First-principles data

Crystal  Symmetry  Theory  Remark  Result
Y₄C₂Cl₅  C2/m  r2SCAN+rVV10  -  cell volume V 477.2 Å³; number of atoms in the cell 22
Ca2Ni5B2  R-3m  r²SCAN  -  unit cell volume (hexagonal axes, 54 atoms) 674.5 Å³; volume per atom 12.49 Å³
RaAgPoF  P4/nmm  PBEsol  -  conventional cell volume 210.3 Å³; number of atoms in the cell 8
SrLa₅Zn₆  Cmmm  r²SCAN  -  volume of the unit cell (Z = 2) 644.2 Å³
Ga4PBi2Sb  P-42m  r²SCAN  -  unit-cell volume 223.3 Å³; number of formula units Z 1
phenacite-type Ge₃N₄  -  SevenNet-l3i5 (machine-learned potential)  -  cell volume V (14 atoms) 177.7 Å³
MoSeTe  P-3m1  PET-OMat-S+D3(BJ) (machine-learned potential)  -  unit-cell volume (6 atoms) 131.9 Å³
hexagonal diamond Sn  P6₃/mmc  r²SCAN  -  volume of the unit cell (4 atoms) 141.0 Å³
Fe₄Pd₄Pt  I4/mmm  r²SCAN  -  cell volume V (Z = 2) 251.1 Å³
Sr₄RhO₆  R-3c  r²SCAN  -  volume of the conventional unit cell (hexagonal axes) 970.9 Å³; number of atoms in the cell 66
Cd₃Te₂Se  Cc  HSE06  -  cell volume V 794.4 Å³; number of atoms in the cell 24
V₅Se₂S₂  C2/m  r²SCAN  -  cell volume (Z = 2) 267.8 Å³
CaLaO₂  I4₁/amd  r²SCAN  -  cell volume (16 atoms) 249.4 Å³
BaWAs₃  C2/m  PBEsol  -  cell volume V 558.9 Å³; number of formula units Z 4
CsTcBr₃  P6₃/mmc  r2SCAN+rVV10  -  unit cell volume (Z = 2) 290.0 Å³
Ni₆Ir  R-3  r²SCAN  -  volume of the unit cell (hexagonal axes) 234.6 Å³; number of atoms in the cell 21; volume per atom 11.17 Å³
V₂CrMo  P4/mmm  MACE-MPA-0 (machine-learned potential)  -  cell volume 54.59 Å³; number of formula units Z 1
rocksalt ZrN  Fm-3m  optB88-vdW  -  unit cell volume 98.18 Å³; number of formula units Z 4
HfRuCoGa  F-43m  HSE06  -  unit cell volume (Z = 4) 227.9 Å³
VPO₃  R3m  CHGNet 0.3.0 (machine-learned potential)  not the ground state; doubtful: it relaxed to a cell whose proportions differ from the given one's by over 8%  cell volume V (hexagonal axes) 210.8 Å³; number of formula units Z 3
Ca₃AsP₂  P-62m  r2SCAN+rVV10  -  unit-cell volume 294.8 Å³; number of formula units Z 2; volume per atom 24.57 Å³
RbZnP  P-6m2  optB88-vdW  -  unit cell volume (Z = 1) 78.57 Å³
RhPtAl₂  Fm-3m  r²SCAN  -  cell volume V (Z = 4) 220.8 Å³; volume per atom 13.80 Å³
Au₂CmBr₅  P-1  r2SCAN+rVV10  -  conventional cell volume 2305 Å³; number of atoms in the cell 80; volume per atom 28.81 Å³
Ba₂Au₆Tl₅Pb  Pm  PBEsol  -  unit-cell volume 355.4 Å³; number of atoms in the cell 14; volume per atom 25.39 Å³
KZnPdCl₆  C2  r2SCAN+rVV10  -  unit cell volume 467.6 Å³; number of atoms in the cell 18; volume per atom 25.98 Å³
MnCoNi₂  P4/mmm  TM  -  unit cell volume 43.22 Å³; number of formula units Z 1
Ag2LaLuS4  Pc  r²SCAN  -  conventional cell volume 379.4 Å³; number of atoms in the cell 16
CuBaH₃  Pm-3m  SevenNet-0 (machine-learned potential)  -  volume of the unit cell (5 atoms) 62.06 Å³; volume per atom 12.41 Å³
MgHg₅Se₄Te₂  P3m1  optPBE-vdW  -  unit cell volume 391.7 Å³; number of formula units Z 1
NaLiTe  Pnma  r2SCAN+rVV10  -  unit-cell volume (12 atoms) 289.3 Å³
LuAcO3  Pnma  r²SCAN  -  unit cell volume 306.6 Å³; number of atoms in the cell 20; volume per atom 15.33 Å³